DFT results

1. rhombohedral ScTlPo<sub>2</sub> in R-3m: r2SCAN+rVV10 first-neighbor distance r(Sc–Po) 3.03 angstrom, first-neighbor distance r(Tl–Po) 3.45 angstrom
2. orthorhombic CeIr<sub>3</sub>Si<sub>2</sub> in Imma: r2SCAN first-neighbor distance r(Ir–Si) 2.43 angstrom, first-neighbor distance r(Ce–Ir) 3.15 angstrom
3. rhombohedral Ta<sub>3</sub>P<sub>6</sub>TeO<sub>24</sub> in R3: r2SCAN first-neighbor distance r(P–O) 1.51 angstrom, first-neighbor distance r(Ta–O) 1.94 angstrom, first-neighbor distance r(Te–O) 2.08 angstrom
4. tetragonal VIr<sub>2</sub>Zn in P4/mmm: r2SCAN first-neighbor distance r(V–Ir) 2.60 angstrom, first-neighbor distance r(Ir–Zn) 2.67 angstrom
5. monoclinic RbTlSiS<sub>3</sub> in C2/m: r2SCAN+rVV10 first-neighbor distance r(Si–S) 2.08 angstrom, first-neighbor distance r(Tl–S) 2.94 angstrom, first-neighbor distance r(Rb–S) 3.33 angstrom
6. orthorhombic BaHAsO<sub>4</sub>·H<sub>2</sub>O in Pbca: r2SCAN first-neighbor distance r(H–O) 0.98 angstrom, first-neighbor distance r(As–O) 1.67 angstrom, first-neighbor distance r(Ba–O) 2.72 angstrom
7. orthorhombic NH<sub>4</sub>Al(BH<sub>4</sub>)<sub>4</sub> in Fddd: r2SCAN+rVV10 first-neighbor distance r(N–H) 1.03 angstrom, first-neighbor distance r(H–B) 1.20 angstrom, first-neighbor distance r(H–Al) 1.84 angstrom
8. monoclinic TiTaO<sub>4</sub> in Pc: r2SCAN+U first-neighbor distance r(Ta–O) 1.89 angstrom, first-neighbor distance r(Ti–O) 1.98 angstrom
9. SrNdCuSe3 in Cmcm: r2SCAN+rVV10 first-neighbor distance r(Cu–Se) 2.45 angstrom, first-neighbor distance r(Nd–Se) 2.92 angstrom, first-neighbor distance r(Sr–Se) 3.10 angstrom
10. hexagonal La<sub>6</sub>PdZn<sub>2</sub> in P-62m: r2SCAN first-neighbor distance r(La–Pd) 2.99 angstrom, first-neighbor distance r(La–Zn) 3.31 angstrom
11. orthorhombic KCdSn in Imm2: r2SCAN first-neighbor distance r(Cd–Sn) 2.97 angstrom, first-neighbor distance r(K–Cd) 3.50 angstrom, first-neighbor distance r(K–Sn) 3.53 angstrom
12. monoclinic C<sub>4</sub>H<sub>16</sub>Cd<sub>2</sub>O<sub>15</sub>S in C2/c: r2SCAN+rVV10 first-neighbor distance r(H–O) 0.98 angstrom, first-neighbor distance r(H–C) 1.09 angstrom, first-neighbor distance r(C–O) 1.26 angstrom, first-neighbor distance r(O–S) 1.48 angstrom, first-neighbor distance r(Cd–O) 2.26 angstrom